Calculated properties

Crystal; Space group; Theory; Hole mass (along b) [m_e]; Hole mass (at 6° from a) [m_e]; Hole mass (at 6° from the normal to the ab plane) [m_e]
Ir2PtNa2S6; C2/m, #12; r2SCAN; 1.1; 1.2; 1.8